DFT results

| compound | symmetry | method | result |
|---|---|---|---|
| Y5C3P | Pbam | DFT (r2SCAN) | unit cell volume (Z = 4) 697.7 Å³ |
| Ce₂Pt₃ZnSi₄ | P4̄m2 | DFT (r2SCAN) | unit cell volume (Z = 1) 178.5 Å³ |